First-principles data

- FeCo2Pd [C2/m]: EAM (force field) cell volume 97.18 Å³, number of formula units Z 2
- B2 PdCu [Pm-3m]: r2SCAN cell volume 26.45 Å³, number of atoms in the cell 2, volume per atom 13.22 Å³
- Hf2Ni [I4/mcm]: PBEsol cell volume (12 atoms) 206.2 Å³, volume per atom 17.19 Å³
- CsPd4Bi5 [P-6m2]: r2SCAN+rVV10 cell volume 267.9 Å³, number of formula units Z 1, volume per atom 26.79 Å³